Calculated properties

[r²SCAN+rVV10] BiSb3Te3 (R3m): magnetic moment = 0.00 μB/formula unit
[DFT (r2SCAN)] Tl3Mn2F7 (I4/mmm): magnetic moment = 0.00 μB/formula unit
[r²SCAN+rVV10] Ba2PtIn2BiAs2 (P3m1): magnetic moment = 0.00 μB/formula unit
[PBE+rVV10L] L12 NiPt3 (Pm-3m): magnetic moment = 0.00 μB/formula unit